Calculations on hcp Sm with r2SCAN yield a free-carrier plasma frequency of 3.31 eV, an rms band velocity at the Fermi level of 3.49 ×10⁵ m/s, a figure of merit ρ$_{0λ}$ of 17.0 ×10⁻¹⁶ Ω m², a minimum unscreened plasma frequency of 3.24 eV, a plasma frequency along the direction where it is highest of 3.34 eV and a ρ$_{0λ}$ along the best axis of 16.0 ×10⁻¹⁶ Ω m².
With HSE06, we obtain for LiGdNiPb (F-43m) a calculated minimum direct energy gap of 1.11 eV.